Calculations on an Y₄Hf₃O₁₂(01-1) slab (P-1, no. 2) (outermost layer 2 O, subsurface O) with r²SCAN yield a calculated band gap at the surface of 4.28 eV.